Formula  Symmetry  Theory  Result
C4H12CuN8  P-1, #2  r²SCAN+rVV10  electrons per atom (filled shells, Cu 3d) 9.3; band centre from the valence band top (filled shells, Cu 3d) -2.30 eV; electrons per atom (filled shells, C 2p) 2.9; band centre from the valence band top (filled shells, C 2p) -5.86 eV; electrons per atom (filled shells, N 2p) 3.4; band centre from the valence band top (filled shells, N 2p) -5.27 eV
Y4GaSe2S  P2/m, #10  r2SCAN meta-GGA  electrons per atom (filled shells, Y 4d) 2.0; electrons per atom (filled shells, Ga 4s) 1.2; band centre from the Fermi level (filled shells, Ga 4s) -6.20 eV; electrons per atom (filled shells, Ga 4p) 2.5; band centre from the Fermi level (filled shells, Ga 4p) -1.31 eV; electrons per atom (filled shells, Se 4p) 4.6